First-principles data

[PBE0] h-BN, H_{i}-C_{B} pair: pairing energy (energy cost of separating the pair) for C_{B} (q = +1) + H_{i} (q = +1) → (C_{B}-H_{i}) (q = +2) = -0.81 eV, pairing energy (energy cost of separating the pair) for C_{B} (q = +1) + H_{i} (q = -1) → (C_{B}-H_{i}) (q = 0) = 2.64 eV
[PBE0] beta-Ga2O3, Zn_{Ga}-S_{O} pair (remark: S_O–Zn_Ga(+5) can rearrange into a lower defect; S_O–Zn_Ga(+5) has rearranged away from the named sites; S_O–Zn_Ga(+5) may not be converged; the host may rearrange around S_O–Zn_Ga(+5); S_O(+4) may not be converged; the host may rearrange around S_O(+4)): pairing energy (energy cost of separating the pair) for S_{O} (q = +4) + Zn_{Ga} (q = +1) → (S_{O}-Zn_{Ga}) (q = +5) = 3.43 eV
[HSE06] wurtzite GaN (P63mc), Be_{Ga}-As_{N} pair (remark: As_N–Be_Ga(+4) can rearrange into a lower defect; As_N–Be_Ga(+4) has rearranged away from the named sites; As_N–Be_Ga(+4) may not be converged; As_N–Be_Ga can rearrange into a lower defect): pairing energy (energy cost of separating the pair) for p-type limit, EF = Ev = 2.62 eV
[HSE06] ferroelectric orthorhombic HfO2, V_{O}-Sr_{Hf} pair: pairing energy (energy cost of separating the pair) for EF = Ev + Eg/2 = 1.95 eV, pairing energy (energy cost of separating the pair) for neutral defects = 7.19 eV